Computed values

barium magnesium bismuth antimonide (BaMgBiSb) [No. 139]; r2SCAN+rVV10; states at the Fermi level 0.16 per eV per atom
Mg2TaRh5B2 [P4/mbm]; DFT-r2SCAN; states at the Fermi level 0.24 per eV per atom
Ti6Co2Rh [Immm]; DFT-r2SCAN; states at the Fermi level 0.88 per eV per atom
hexagonal close-packed technetium; DFT-r2SCAN; states at the Fermi level 0.90 per eV per atom
La₃SbP [No. 62]; r2SCAN+rVV10; states at the Fermi level 0.51 per eV per atom
Zr4Co3 [C2/m]; DFT-r2SCAN; states at the Fermi level 0.70 per eV per atom
Li-W-Rh compound Li₃WRh₄ [No. 139]; DFT-r2SCAN; states at the Fermi level 0.33 per eV per atom
In3Bi2 [C2/c]; r2SCAN+rVV10; states at the Fermi level 0.38 per eV per atom
Ca-Rh-Cu compound Ca₂RhCu₂ [No. 71]; DFT-r2SCAN; states at the Fermi level 0.43 per eV per atom
Ti₄ZnSiN₂ [No. 187]; DFT-r2SCAN; states at the Fermi level 0.53 per eV per atom
Mg-Ag compound Mg₃Ag [No. 59]; DFT-r2SCAN; states at the Fermi level 0.31 per eV per atom
calcium rhodium zinc silicide (CaRh₃ZnSi) [No. 187]; DFT-r2SCAN; states at the Fermi level 0.44 per eV per atom
La₂SiP [No. 63]; r2SCAN+rVV10; states at the Fermi level 0.42 per eV per atom
La8AuGa2 [C2/m]; DFT-r2SCAN; states at the Fermi level 0.86 per eV per atom
RhPt4Cu5 [P-1]; DFT-r2SCAN; states at the Fermi level 0.62 per eV per atom
lanthanum tin carbide (La₃SnC) [No. 2]; DFT-r2SCAN; states at the Fermi level 0.66 per eV per atom
Ni5GeB2 [I4/mcm]; DFT-r2SCAN; states at the Fermi level 0.47 per eV per atom
V-Fe-Rh compound V₃FeRh₂ [No. 65]; DFT-r2SCAN; states at the Fermi level 0.95 per eV per atom
Cr3GeN [P-421m]; DFT-r2SCAN; states at the Fermi level 0.47 per eV per atom
Mg-Pd-Ag compound Mg₄Pd₅Ag [No. 123]; DFT-r2SCAN; states at the Fermi level 0.29 per eV per atom
Ba₄Sr₄Cu₇CoO₂₄ [No. 8]; DFT-r2SCAN; states at the Fermi level 0.52 per eV per atom
Sc-Pd-Pt compound Sc₄Pd₅Pt [No. 12]; DFT-r2SCAN; states at the Fermi level 0.51 per eV per atom
scandium rhodium silicide (Sc₂Rh₃Si) [No. 166]; DFT-r2SCAN; states at the Fermi level 0.61 per eV per atom
La-Ir-Zn compound La₃Ir₇Zn₂ [No. 166]; DFT-r2SCAN; states at the Fermi level 0.39 per eV per atom
titanium niobium carbide (TiNb₅C₄) [No. 12]; DFT-r2SCAN; states at the Fermi level 0.38 per eV per atom
Ti-Ta-W compound Ti₃TaW [No. 12]; DFT-r2SCAN; states at the Fermi level 1.19 per eV per atom
Ag-Zn-Al compound Ag₈Zn₃Al₂ [No. 12]; DFT-r2SCAN; states at the Fermi level 0.27 per eV per atom
magnesium hafnium nitride (MgHf₄N₅) [No. 87]; DFT-r2SCAN; states at the Fermi level 0.19 per eV per atom
strontium rhodium silicide (SrRh₁₂Si₆) [No. 166]; DFT-r2SCAN; states at the Fermi level 0.50 per eV per atom
Ca-Ni-Ga compound Ca₂Ni₅Ga₄ [No. 69]; DFT-r2SCAN; states at the Fermi level 0.43 per eV per atom
Sr-Y-Ag compound SrY₂Ag₃ [No. 123]; DFT-r2SCAN; states at the Fermi level 0.73 per eV per atom
molybdenum chromium boride (Mo₂CrB₂) [No. 71]; DFT-r2SCAN; states at the Fermi level 0.57 per eV per atom